DFT results

r2SCAN meta-GGA run on CsCl-type AgMg, +4.5% biaxial strain in the (001) plane (remark: doubtful: the k-mesh, or the interpolation on it, may be too coarse) finished: lowest zone-center optical phonon frequency (negative if imaginary) = 183.7 cm⁻¹
DFT-LDA run on In2PAs [I-42d] finished: lowest zone-center optical phonon frequency (negative if imaginary) = 55.46 cm⁻¹
rigid-ion Morse (force field) run on rutile tin dioxide, +1% uniaxial strain along [001] finished: lowest zone-center optical phonon frequency (negative if imaginary) = 171.5 cm⁻¹
PET-OMat-S+D3(BJ) (machine-learned potential) run on wurtzite silicon carbide, -0.75% biaxial strain in the (10-10) plane finished: lowest zone-center optical phonon frequency (negative if imaginary) = 255.6 cm⁻¹, κ_l,avg (300 K) = 569.7 W/mK, κ_ph(300 K) perpendicular to the c axis = 600.3 W/mK, κ_L,c(300 K) = 508.4 W/mK, direction-averaged lattice contribution to the thermal conductivity at 300 K with every element isotopically pure = 647.9 W/mK [experiment: SiC (4H, P63mc): thermal conductivity 4.9 W/(cm K), or 490 W/(m K) (very high purity, lightly n-type); unstrained SiC (6H, P63mc): thermal conductivity 490 W/(m K) (single crystal, in the basal plane, 300 K, high purity), thermal conductivity 273 W/(m K) (single crystal, along c, 300 K, semi-insulating)]
DFT (PBEsol) run on GaSc2N3 [P-3m1] finished: lowest zone-center optical phonon frequency (negative if imaginary) = 115.8 cm⁻¹, κ_l,avg (300 K) = 10.58 W/mK, κ_ph(300 K) perpendicular to the c axis = 11.97 W/mK, κ_L,c(300 K) = 7.820 W/mK, direction-averaged lattice contribution to the thermal conductivity at 300 K with every element isotopically pure = 10.63 W/mK
DFT (PBEsol) run on LiC [Immm] finished: lowest zone-center optical phonon frequency (negative if imaginary) = 290.9 cm⁻¹
r2SCAN meta-GGA run on NaP3 [R-3m] (remark: doubtful: it relaxed to a cell whose proportions differ from the given one's by over 8%) finished: lowest zone-center optical phonon frequency (negative if imaginary) = 72.45 cm⁻¹
PET-MAD-S 1.6 (machine-learned potential) run on Al2YScN4 [R3m] finished: lowest zone-center optical phonon frequency (negative if imaginary) = 140.4 cm⁻¹
DFT (PBEsol) run on TaAgPtRu [F-43m] finished: lowest zone-center optical phonon frequency (negative if imaginary) = 131.8 cm⁻¹
DFT (PBEsol) run on W2RhAl5 [P4/mmm] finished: lowest zone-center optical phonon frequency (negative if imaginary) = 82.29 cm⁻¹, phonon-limited basal-plane resistivity at 300 K = 55.39 uOhm cm, phonon-limited resistivity along the c axis at 300 K = 75.62 uOhm cm, electron-phonon interaction constant lambda = 0.625, electron MFP at 300 K = 2.905 nm
DFT (PBEsol) run on Sc3GaN4 [R-3m] finished: lowest zone-center optical phonon frequency (negative if imaginary) = 106.0 cm⁻¹, κ_l,avg (300 K) = 10.31 W/mK, κ_ph(300 K) perpendicular to the c axis = 12.72 W/mK, κ_L,c(300 K) = 5.478 W/mK, direction-averaged lattice contribution to the thermal conductivity at 300 K with every element isotopically pure = 10.34 W/mK
r2SCAN meta-GGA run on Co6WNb [P-6m2] finished: lowest zone-center optical phonon frequency (negative if imaginary) = 121.3 cm⁻¹
MACE-MPA-0 (machine-learned potential) run on SnAuCd [P63/mmc] finished: lowest zone-center optical phonon frequency (negative if imaginary) = 17.89 cm⁻¹
DFT (PBE) run on RhNaO2 [R-3m] finished: lowest zone-center optical phonon frequency (negative if imaginary) = -101.5 cm⁻¹
PET-OMat-S (machine-learned potential) run on Al4PAs3 [R3m] finished: lowest zone-center optical phonon frequency (negative if imaginary) = 59.82 cm⁻¹, κ_l,avg (300 K) = 47.76 W/mK, κ_ph(300 K) perpendicular to the c axis = 54.26 W/mK, direction-averaged lattice contribution to the thermal conductivity at 300 K with every element isotopically pure = 47.76 W/mK
DFT (PBEsol) run on Sn2CuPd [P-3m1] finished: lowest zone-center optical phonon frequency (negative if imaginary) = 120.2 cm⁻¹, phonon-limited basal-plane resistivity at 300 K = 7.424 uOhm cm, phonon-limited resistivity along the c axis at 300 K = 12.12 uOhm cm, electron-phonon interaction constant lambda = 0.365, electron MFP at 300 K = 12.49 nm
PET-OMat-S (machine-learned potential) run on AlRhWNb [P4mm] finished: lowest zone-center optical phonon frequency (negative if imaginary) = 89.23 cm⁻¹
PET-OMat-S (machine-learned potential) run on AgZr2 [I4/mmm] finished: lowest zone-center optical phonon frequency (negative if imaginary) = 111.1 cm⁻¹
DFT-LDA run on FeSi-type ruthenium monosilicide [P213] finished: lowest zone-center optical phonon frequency (negative if imaginary) = 162.5 cm⁻¹
r2SCAN meta-GGA run on vacancy-ordered double perovskite cesium tellurium iodide, at 1 GPa finished: lowest zone-center optical phonon frequency (negative if imaginary) = 16.68 cm⁻¹
DFT (PBEsol) run on antifluorite lithium selenide, at 8 GPa finished: lowest zone-center optical phonon frequency (negative if imaginary) = 377.1 cm⁻¹, κ_l,avg (300 K) = 29.52 W/mK, direction-averaged lattice contribution to the thermal conductivity at 300 K with every element isotopically pure = 37.07 W/mK
PET-MAD-S 1.6 (machine-learned potential) run on Al2ScInN4 [P3m1] finished: lowest zone-center optical phonon frequency (negative if imaginary) = 88.34 cm⁻¹
SevenNet-0 (machine-learned potential) run on Hf2Nb2C3 [I4/mmm] finished: lowest zone-center optical phonon frequency (negative if imaginary) = 105.2 cm⁻¹
DFT (PBEsol) run on Na3As-type lithium phosphide, +2% biaxial strain in the (0001) plane finished: lowest zone-center optical phonon frequency (negative if imaginary) = 127.0 cm⁻¹